Computed values

Crystal; Space group; System; Functional; Result
Zn3MoO6; Pnma; -; r²SCAN; "density 5.32 g/cm³; energy above competing phases 47 meV/atom; cohesive energy 4.51 eV/atom"
CaNb2O6; #147; gap: HSE06, wavelength: 589, thickness: 500; r2SCAN with independent particles and HSE06's gap, at 589 nm; "refractive index at 589 nm, if that lies below the direct gap 2.10; birefringence at 589 nm, if that lies below the direct gap 0.246"
ZrTiSi2O8; Pmma; 2 + 2 superlattice; SevenNet-l3i5 (machine-learned potential); volume 10.7 Å³/atom
GaNi2Ta; #123; -; PBEsol; phonon-limited resistivity at 300 K 12.8 μΩ cm
Na2O2; P-62m; holes; HSE06 with spin–orbit coupling; "Seebeck coefficient at 900 K (doping 1e+18 per cm³) 849 μV/K; Seebeck coefficient at 900 K (doping 1e+19 per cm³) 650 μV/K; Seebeck coefficient at 900 K (doping 1e+20 per cm³) 452 μV/K; Seebeck coefficient at 900 K (doping 1e+21 per cm³) 258 μV/K"
Mg7Ni5Y; #44; -; r²SCAN; "electrons per atom (filled shells, Y 4d) 2.7; band centre from the Fermi level (filled shells, Y 4d) -1.96 eV; electrons per atom (filled shells, Ni 3d) 9.0; band centre from the Fermi level (filled shells, Ni 3d) -1.58 eV"
K2MnO7P2; #14; -; r2SCAN+U; "electron density of states mass 0.51 m_e; effective density of conduction states at 300 K 9.3e+18 per cm³; distance to the next conduction band of its spin 0.66 eV; hole mass 24 m_e; hole density of states mass 16 m_e; effective density of valence states at 300 K 1.6e+21 per cm³"
K2PdPtO4; Amm2; -; r²SCAN; "energy above hull 54 meV/atom; cohesive energy 3.88 eV/atom; density 4.86 g/cm³; formation energy with spin-orbit coupling -1.040 eV/atom"